Calculations on CaAuAl (space group Pnma) with DFT (r2SCAN) yield a nearest-neighbour Au–Al distance of 2.65 Å and a nearest-neighbour Ca–Au distance of 3.05 Å.

With r²SCAN+rVV10, we obtain for LiPbLaCl6 (space group P-31c) a nearest-neighbour Li–Cl distance of 2.58 Å, a nearest-neighbour La–Cl distance of 2.79 Å and a nearest-neighbour Pb–Cl distance of 2.89 Å.

With DFT (r2SCAN), we obtain for YIrAs (space group I41md) a nearest-neighbour Ir–As distance of 2.41 Å and a nearest-neighbour Y–As distance of 3.07 Å.

Calculations on LiZnFeF6 (space group P321) with r²SCAN+U yield a nearest-neighbour Fe–F distance of 1.93 Å, a nearest-neighbour Li–F distance of 1.98 Å and a nearest-neighbour Zn–F distance of 2.00 Å.

With r²SCAN+U, we obtain for gillespite-type BaCrSi4O10 a nearest-neighbour Si–O distance of 1.59 Å, a nearest-neighbour Cr–O distance of 1.99 Å and a nearest-neighbour Ba–O distance of 2.73 Å.

Calculations on K2MnUTe4 (space group P2/m) with r²SCAN+rVV10 yield a nearest-neighbour Mn–Te distance of 2.96 Å, a nearest-neighbour U–Te distance of 3.05 Å and a nearest-neighbour K–Te distance of 3.43 Å.

With DFT (r2SCAN), we obtain for CuSi2P3 (space group Imm2) a nearest-neighbour Si–P distance of 2.21 Å and a nearest-neighbour Cu–P distance of 2.26 Å.

Calculations on Sc3Zr2N4 (space group R-3m) with DFT (r2SCAN) yield a nearest-neighbour Sc–N distance of 2.21 Å and a nearest-neighbour Zr–N distance of 2.29 Å.

With DFT (r2SCAN), we obtain for RhPtAl2 (space group I4/mmm) a nearest-neighbour Pt–Al distance of 2.63 Å and a nearest-neighbour Rh–Al distance of 2.63 Å.

Calculations on Sc5Zn2Te (space group I4/mcm) with DFT (r2SCAN) yield a nearest-neighbour Sc–Zn distance of 2.79 Å and a nearest-neighbour Sc–Te distance of 2.96 Å.

Calculations on LiSmEuS3 (space group C2/m) with DFT (r2SCAN) yield a nearest-neighbour Li–S distance of 2.48 Å, a nearest-neighbour Sm–S distance of 2.75 Å and a nearest-neighbour Eu–S distance of 2.97 Å.

With DFT (r2SCAN), we obtain for VAsO4 (space group Pnna) a nearest-neighbour V–O distance of 1.65 Å and a nearest-neighbour As–O distance of 1.82 Å.

Calculations on KTlMg2F6 (space group P4/mmm) with DFT (r2SCAN) yield a nearest-neighbour Mg–F distance of 1.99 Å, a nearest-neighbour K–F distance of 2.80 Å and a nearest-neighbour Tl–F distance of 2.85 Å.

With DFT (r2SCAN), we obtain for ScRh6SiP3 (space group P-6) a nearest-neighbour Rh–P distance of 2.25 Å, a nearest-neighbour Rh–Si distance of 2.46 Å and a nearest-neighbour Sc–P distance of 2.88 Å.

With DFT (r2SCAN), we obtain for HfNb2Au (space group P4mm) a NN Nb–Nb separation of 2.80 Å and a nearest-neighbour Hf–Au distance of 2.90 Å.

With r²SCAN+rVV10, we obtain for Ba2Sc2Sb2P (space group I4/mmm) a nearest-neighbour Sc–P distance of 2.48 Å, a nearest-neighbour Ba–P distance of 3.07 Å and a nearest-neighbour Sc–Sb distance of 3.22 Å.

With r²SCAN+rVV10, we obtain for RbKSe5 (space group Cm) a NN Se–Se separation of 2.37 Å, a nearest-neighbour K–Se distance of 3.37 Å and a nearest-neighbour Rb–Se distance of 3.39 Å.

Calculations on MnPt3Ge (space group P-1) with DFT (r2SCAN) yield a nearest-neighbour Pt–Ge distance of 2.50 Å and a nearest-neighbour Mn–Pt distance of 2.71 Å.

Calculations on VMoAl (space group Cmcm) with DFT (r2SCAN) yield a nearest-neighbour V–Mo distance of 2.59 Å and a nearest-neighbour V–Al distance of 2.64 Å.

Calculations on TaIrB3 (space group Cmcm) with DFT (r2SCAN) yield a NN B–B separation of 1.80 Å, a nearest-neighbour Ir–B distance of 2.18 Å and a nearest-neighbour Ta–B distance of 2.43 Å.

With DFT (r2SCAN), we obtain for Sr2CuAu4Si3 (space group P-4m2) a nearest-neighbour Au–Si distance of 2.47 Å, a nearest-neighbour Cu–Au distance of 2.55 Å and a nearest-neighbour Sr–Cu distance of 3.34 Å.

With r²SCAN+U, we obtain for MgFeCr4O8 (space group Cm) a nearest-neighbour Mg–O distance of 1.97 Å, a nearest-neighbour Cr–O distance of 1.99 Å and a nearest-neighbour Fe–O distance of 1.99 Å.

With DFT (r2SCAN), we obtain for Na2ZrSeS2 (space group C2/m) a nearest-neighbour Zr–S distance of 2.55 Å, a nearest-neighbour Zr–Se distance of 2.74 Å, a nearest-neighbour Na–Se distance of 2.78 Å and a nearest-neighbour Na–S distance of 2.80 Å.

With DFT (r2SCAN), we obtain for YTi3 (space group P63/mmc) a NN Ti–Ti separation of 2.87 Å and a nearest-neighbour Y–Ti distance of 3.13 Å.